First-principles data

According to LAK, ZnCd5 (P-6m2) (remark: doubtful: it relaxed to a cell whose proportions differ from the given one's by over 8%) has a volume of the conventional unit cell (6 atoms) of 142.0 Å³ and a volume per atom of 23.66 Å³.
According to OFR2, Sc6As2PS3 (C2/m) has a volume of the unit cell of 443.9 Å³ and a number of atoms in the cell of 24.
According to r2SCAN+rVV10, Tl5Rb3 (C2/c) has a unit cell volume of 1240 Å³ and a number of formula units Z of 4.
According to r2SCAN+rVV10, ZrZn2S4 (Cm) has a unit-cell volume (Z = 22) of 3166 Å³.
At the r2SCAN+rVV10 level, antiperovskite K3OBr shows a unit cell volume (5 atoms) of 136.5 Å³ and a volume per atom of 27.31 Å³.
At the DFT (r2SCAN) level, Al2ZnPdIr2Zr3 (Amm2) shows a conventional cell volume of 310.9 Å³ and a number of atoms in the cell of 18.
According to DFT (r2SCAN), Al4Mn (Cm) has a cell volume of 440.4 Å³, a number of formula units Z of 6 and a volume per atom of 14.68 Å³.
At the hybrid DFT (HSE06) level, Ga3AgLa2 (Cm) shows a conventional cell volume of 280.6 Å³ and a number of atoms in the cell of 12.
At the DFT (r2SCAN) level, AlBa3Ge2 (Pnma) shows a unit-cell volume of 833.5 Å³ and a number of atoms in the cell of 24.
According to DFT (r2SCAN), ZrIn2BaSe6 (P-1) has a volume of the conventional unit cell of 1238 Å³ and a number of atoms in the cell of 40.
At the optB88-vdW level, Al4ZnCdO8 (F-43m) shows a unit-cell volume of 583.1 Å³ and a number of formula units Z of 4.
At the DFT (r2SCAN) level, stannite SnCdAg2S4 shows a unit cell volume (16 atoms) of 393.2 Å³ and a volume per atom of 24.58 Å³.
At the rev-vdW-DF2 level, SnGeTe2 (Pmc21) shows a conventional cell volume of 239.9 Å³ and a number of formula units Z of 2.
At the PET-OMat-S (machine-learned potential) level, V2Al3As3 (R32) shows a volume of the conventional unit cell (hexagonal axes, 24 atoms) of 381.5 Å³.
According to PET-MAD-S 1.6 (machine-learned potential), baddeleyite-type TaNO has a unit-cell volume (12 atoms) of 128.3 Å³ and a volume per atom of 10.69 Å³.
At the DFT (r2SCAN) level, LiCaSi (Immm) shows a volume of the unit cell (Z = 4) of 258.4 Å³ and a volume per atom of 21.53 Å³.
At the DFT (r2SCAN) level, CuPdSrGe2 (I-4m2) shows a volume of the conventional unit cell (Z = 2) of 192.1 Å³.
At the DFT (PBE) level, HfRbCsI6 (F-43m) shows a unit cell volume (Z = 4) of 1694 Å³.
At the MACE-MPA-0+D3(BJ) (machine-learned potential) level, MgPbHfTiO6 (F-43m) shows a unit cell volume of 507.1 Å³ and a number of atoms in the cell of 40.
At the PBEsol+D3(BJ) level, ZnMgSe2 (P3m1) shows a unit cell volume of 96.62 Å³ and a number of formula units Z of 1.
At the r2SCAN+rVV10 level, La6Bi3As2Se (C2/m) shows a volume of the conventional unit cell (Z = 2) of 779.8 Å³.
At the DFT (PBEsol) level, LaEr2Tl (P4/mmm) shows a volume of the unit cell (4 atoms) of 121.0 Å³.
At the DFT (r2SCAN) level, Au5BO4 (P-1) shows a unit cell volume of 1174 Å³ and a number of atoms in the cell of 80.
According to DFT-LDA, Sc2ZrMg (Pmmm) has a cell volume (Z = 1) of 87.46 Å³ and a volume per atom of 21.86 Å³.